Computed values

K4AuBr2Cl (P2/m) by LDA -> bulk modulus B_0 21 GPa
YAgSn (P6_3mc), (0001) biaxial strain, ε = +1.2% by GGA-PBEsol -> average volume per atom 23.3 Å3/atom
ErOF (Pnma) by HSE (remark: 4f levels left out) -> calculated energy band gap 7.34 eV
monoclinic Ca2Nb2O7 by r²SCAN -> C46 -0.2 GPa
SrMgPt2Ga2 (P-3m1) by r²SCAN -> average net Bader charge per Sr atom 1.44 e, average net Bader charge per Mg atom 1.62 e, average net Bader charge per Pt atom -1.70 e, average net Bader charge per Ga atom 0.17 e
CuH3IO6·H2O (P2_12_12_1) by r2SCAN+rVV10 -> bulk modulus B_0 50 GPa
C8H7ClN2 (C2/c) by r2SCAN+rVV10 shifted to the HSE06 gap -> refractive index at 589 nm at 31° to the c axis 1.60, refractive index at 589 nm for light polarized along b 1.84, index of refraction at 589 nm along a principal axis tilted 20° from a 1.98
ZrFeRu2C (P4/mmm) by r²SCAN -> zirconium 4d occupation number per atom 2.8, Zr 4d-band center vs. E_F (occupied states) -2.90 eV, iron 3d occupation number per atom 6.7, Fe 3d-band center vs. E_F (occupied states) -2.34 eV, ruthenium 4d occupation number per atom 7.1, Ru 4d-band center vs. E_F (occupied states) -2.87 eV